{"compound": "LaMg3Pd2", "space_group": "P6/mmm", "method": "r2SCAN", "minimum Mg–Pd interatomic distance [Å]": 2.74, "minimum La–Pd interatomic distance [Å]": 3.38}
{"compound": "C16H15N3S2", "space_group": "P-1", "method": "r2SCAN+rVV10", "minimum H–N interatomic distance [Å]": 1.05, "minimum C–H interatomic distance [Å]": 1.08, "minimum C–N interatomic distance [Å]": 1.30, "C–C nearest-neighbor distance [Å]": 1.35, "minimum C–S interatomic distance [Å]": 1.66}
{"compound": "Rb3MnH5", "space_group": "I4/mcm", "method": "r2SCAN", "minimum Mn–H interatomic distance [Å]": 1.76, "minimum Rb–H interatomic distance [Å]": 2.90}
{"compound": "C6H18Cl4P2Re", "space_group": "P21/c", "method": "r2SCAN+rVV10", "minimum C–H interatomic distance [Å]": 1.09, "minimum C–P interatomic distance [Å]": 1.81, "minimum Re–Cl interatomic distance [Å]": 2.34}
{"compound": "(NH4)2(N2H6)(SO4)2", "space_group": "P-1", "method": "r2SCAN+rVV10", "minimum N–H interatomic distance [Å]": 1.02, "minimum S–O interatomic distance [Å]": 1.48}
{"compound": "CdReO4F", "space_group": "C2/m", "method": "r2SCAN", "minimum Re–O interatomic distance [Å]": 1.73, "minimum Cd–F interatomic distance [Å]": 2.16}
{"compound": "C16H8Fe3N2O8S2", "space_group": "P-1", "method": "r2SCAN+rVV10", "minimum N–H interatomic distance [Å]": 1.02, "minimum H–C interatomic distance [Å]": 1.08, "minimum C–O interatomic distance [Å]": 1.14, "minimum N–C interatomic distance [Å]": 1.35, "minimum Fe–C interatomic distance [Å]": 1.75, "minimum Fe–S interatomic distance [Å]": 2.24}
{"compound": "RhPtSn", "space_group": "P63/mmc", "method": "r2SCAN", "minimum Rh–Sn interatomic distance [Å]": 2.59, "Pt–Pt nearest-neighbor distance [Å]": 2.81}
{"compound": "RbCoIrS3", "space_group": "P21/m", "method": "r2SCAN", "minimum Co–S interatomic distance [Å]": 2.23, "minimum Ir–S interatomic distance [Å]": 2.37, "minimum Rb–S interatomic distance [Å]": 3.29}
{"compound": "CaYPd4Ge2", "space_group": "P-6m2", "method": "r2SCAN", "minimum Pd–Ge interatomic distance [Å]": 2.59, "minimum Y–Pd interatomic distance [Å]": 2.92, "minimum Ca–Pd interatomic distance [Å]": 3.02}
{"compound": "CsKTe5", "space_group": "Cm", "method": "r2SCAN+rVV10", "Te–Te nearest-neighbor distance [Å]": 2.79, "minimum K–Te interatomic distance [Å]": 3.70, "minimum Cs–Te interatomic distance [Å]": 3.75}
{"compound": "Sc6Zn5In", "space_group": "Immm", "method": "r2SCAN", "minimum Sc–Zn interatomic distance [Å]": 2.86, "minimum Sc–In interatomic distance [Å]": 2.98}